Ga3P2As [Imm2] by DFT-PBEsol => volume of the conventional unit cell (Z = 2) 250.7 Å³
MgHg4S5 [I-4m2] by DFT-PBEsol => volume of the conventional unit cell 495.0 Å³, number of formula units Z 2
AlGa2InAs2N2 [Cm] by DFT-PBEsol => volume of the conventional unit cell (16 atoms) 277.8 Å³, volume per atom 17.36 Å³
scandium monoselenide [P6_3mc] by rSCAN => volume of the conventional unit cell (Z = 2) 108.6 Å³